DFT results

Task: estimate the a learned potential, quasi-harmonic to first order, at constant pressure, without any electrons' part, on a structure that the potential relaxed and DFT didn't result for cubic Ti3Co2Zn (space group Fd-3m).
Answer: heat capacity at constant pressure at 300 K by a learned potential 140.4 J/(mol K)

Task: estimate the a learned potential, quasi-harmonic to first order, at constant pressure, without any electrons' part, on a structure that the potential relaxed and DFT didn't result for orthorhombic Si5As2 (space group Cmcm).
Answer: heat capacity at constant pressure at 300 K by a learned potential 144.9 J/(mol K)

Q: What does a learned potential, quasi-harmonic to first order, at constant pressure, without any electrons' part, on a structure that the potential relaxed and DFT didn't give for HfTa3C4 (space group Pm-3m)?
A: The heat capacity at constant pressure at 300 K by a learned potential is 148.0 J/(mol K).

Task: estimate the a learned potential, quasi-harmonic to first order, at constant pressure, without any electrons' part, on a structure that the potential relaxed and DFT didn't result for ScCo2Si2 (space group I4/mmm).
Answer: heat capacity at constant pressure at 300 K by a learned potential 107.5 J/(mol K)